First-principles data

Compound  Symmetry  Method  Result
RbLiAg2Te2  C2/m, no. 12  r²SCAN+rVV10  hole mass (along b) 0.21 m_e; hole mass (at 21° from the normal to the ab plane) 2.1 m_e; hole mass (along [10−1]) 6.0 m_e
MgGaAlO4  P4122, no. 91  r2SCAN meta-GGA  hole mass (in the ab plane) 1.9 m_e; hole mass (along c) 15 m_e
La2Hf2O7  Cmc21, no. 36  r2SCAN meta-GGA  hole mass (along c) 2.8 m_e; hole mass (along b) 6.7 m_e; hole mass (along a) 9.5 m_e
BaMnO4  P212121, no. 19  r²SCAN+U  hole mass (along a) 4.4 m_e; hole mass (along b) 12 m_e
BiAlTeO6  P-31c, no. 163  r2SCAN meta-GGA  hole mass (in the ab plane) 0.86 m_e; hole mass (along c) 0.47 m_e
CsTlO  C2/m, no. 12  r²SCAN+rVV10  hole mass (at 5° from a) 0.87 m_e; hole mass (along b) 1.2 m_e; hole mass (at 5° from the normal to the ab plane) 9.4 m_e
Ba3SnTa2O9  P-3m1, no. 164  r2SCAN meta-GGA  hole mass (in the ab plane) 0.61 m_e; hole mass (along c) 0.57 m_e
Na2ScGaBr6  R3, no. 146  r²SCAN+rVV10  hole mass (in the ab plane) 2.2 m_e; hole mass (along c) 5.1 m_e
SrCo3(P2O7)2  P21/c, no. 14  r²SCAN+U  hole mass (along b) 9.5 m_e; hole mass (at 19° from c) 15 m_e; hole mass (at 19° from the normal to the bc plane) 28 m_e
Tl2InGaCl6  R-3, no. 148  r²SCAN+rVV10  hole mass (in the ab plane) 1.2 m_e; hole mass (along c) 1.8 m_e
Na3PaNp2N6  C2/m, no. 12  r2SCAN meta-GGA  hole mass (along b) 4.1 m_e; hole mass (at 6° from the normal to the ab plane) 4.4 m_e; hole mass (at 6° from a) 19 m_e
Cu3(TeO3)2Br2  C2/m, no. 12  r²SCAN+rVV10  hole mass (along b) 1.0 m_e; hole mass (at 9° from [10−1]) 3.7 m_e; hole mass (along [101]) 11 m_e
RbRa2AtO6  R-3, no. 148  r2SCAN meta-GGA  hole mass (in the ab plane) 2.7 m_e; hole mass (along c) 3.2 m_e
BiCuSF2  Cmcm, no. 63  r2SCAN meta-GGA  hole mass (along a) 0.63 m_e; hole mass (along c) 1.2 m_e; hole mass (along b) 4.0 m_e
C18H17FO4  P-1, no. 2  r²SCAN+rVV10  hole mass (at 3° from [1−10]) 2.0 m_e; hole mass (at 15° from [110]) 8.6 m_e; hole mass (at 14° from the normal to the ab plane) 20 m_e
K3PrAc2Se6  C2/m, no. 12  r²SCAN+rVV10  hole mass (at 18° from [10−1]) 2.8 m_e; hole mass (across that direction) 1.2 m_e
CsGdSiS4  P212121  r²SCAN+rVV10  hole mass (along b) 0.91 m_e; hole mass (along a) 3.9 m_e
YPS4  P-1, no. 2  r²SCAN+rVV10  hole mass (at 11° from the normal to the ac plane) 1.4 m_e; hole mass (at 15° from c) 2.0 m_e; hole mass (at 18° from a) 3.4 m_e
P3BrCl14  I4/m, no. 87  r²SCAN+rVV10  hole mass (in the ab plane) 14 m_e; hole mass (along c) 12 m_e
Bi2TeS2  R-3m, no. 166  r²SCAN+rVV10  hole mass (in the ab plane) 0.95 m_e; hole mass (along c) 2.0 m_e
C13H11BrF3NO4  P-1, no. 2  r²SCAN+rVV10  hole mass (at 8° from b) 2.5 m_e; hole mass (at 13° from a) 12 m_e
Sr2IrTaO6  C2/m  r2SCAN meta-GGA  hole mass (along c) 1.7 m_e; hole mass (along b) 1.8 m_e; hole mass (normal to the bc plane) 4.8 m_e
Li2NiF4  Imma, no. 74  r²SCAN+U  hole mass (along b) 10 m_e; hole mass (along a) 46 m_e
Co2ThPaO8  I-4m2, no. 119  r²SCAN+U  hole mass (in the ab plane) 4.2 m_e; hole mass (along c) 7.1 m_e